Ga3Co2Sc (Cmcm) was studied in r2SCAN meta-GGA, where its volume of the conventional unit cell equals 348.7 Å³ and its number of formula units Z equals 4.
In2Ga6As6BiP (Pm) was studied in PET-OMat-S (machine-learned potential), where its volume of the unit cell equals 415.2 Å³ and its number of atoms in the cell equals 16.
Ni3VSe4 (P-42m) was studied in PET-OMat-S (machine-learned potential), where its unit cell volume (Z = 1) equals 156.1 Å³.
Within GGA-PBE, Ni2CoPtSi8 (P4mm) is found to have a volume of the unit cell (12 atoms) of 166.9 Å³.
In3NiSr (Fmm2) was studied in HSE06 hybrid DFT, where its volume of the unit cell equals 491.0 Å³ and its number of formula units Z equals 4.
Ni3Ta (Pm-3m) was studied in HSE12, where its volume of the unit cell equals 48.02 Å³ and its number of formula units Z equals 1.
Within GGA-PBE, Cr5CsTe8 (C2/m) is found to have a unit cell volume (28 atoms) of 780.1 Å³.
ZrMo3N4 (P-6m2) was studied in r2SCAN meta-GGA, where its cell volume V (Z = 1) equals 83.94 Å³.
Within HSE06 hybrid DFT, TiPbO3 (R3m) is found to have a conventional cell volume (hexagonal axes, 15 atoms) of 187.3 Å³ and a volume per atom of 12.49 Å³.
Within GGA-PBEsol, MgLiRbSe2 (I-4m2) is found to have a unit cell volume of 255.7 Å³, a number of atoms in the cell of 10 and a volume per atom of 25.57 Å³.
Within r2SCAN+rVV10, CdGeO2 (P4/nmm) is found to have a unit-cell volume of 114.3 Å³ and a number of formula units Z of 2.
Within DFT-LDA, SiSn (Imm2) is found to have a cell volume V of 314.8 Å³, a number of atoms in the cell of 12 and a volume per atom of 26.24 Å³.
In3AuBa2 (Cm) was studied in GGA-PBEsol, where its volume of the conventional unit cell (12 atoms) equals 355.4 Å³ and its volume per atom equals 29.62 Å³.
TiZr5O2 (Pmmm) was studied in r2SCAN meta-GGA, where its volume of the unit cell equals 273.1 Å³, its number of formula units Z equals 2 and its volume per atom equals 17.07 Å³.
Within WC, PtGe2 (Fm-3m) is found to have a volume of the conventional unit cell of 217.0 Å³ and a number of atoms in the cell of 12.
Sc3CrO6 (R-3) was studied in GGA-PBE, where its conventional cell volume (hexagonal axes) equals 692.4 Å³, its number of atoms in the cell equals 60 and its volume per atom equals 11.54 Å³.